DFT results

Crystal; Symmetry; Functional; Result
Zr3PdGa3; #12; r2SCAN; cell volume V (28 atoms) 518.8 Å³
Y3ZnNiCuAl3; #174; optB86b-vdW; "unit cell volume (Z = 1) 170.7 Å³; volume per atom 18.97 Å³"
B2 WMo; -; LDA; "volume of the unit cell 30.42 Å³; number of formula units Z 1"
Ta6Si5; #72; r2SCAN; "cell volume (Z = 4) 680.7 Å³; volume per atom 15.47 Å³"
spinel FeCr2O4; -; LAK; "unit cell volume 603.1 Å³; number of atoms in the cell 56"
SrCd2TeO6; R-3; HSE06; "volume of the unit cell (hexagonal axes) 416.8 Å³; number of formula units Z 3; volume per atom 13.89 Å³"
Ba2Pt3O8; R-3m; HSE06; conventional cell volume (hexagonal axes, Z = 3) 599.0 Å³
BaGeS2; #6; optB88-vdW; "cell volume (4 atoms) 109.1 Å³; volume per atom 27.28 Å³"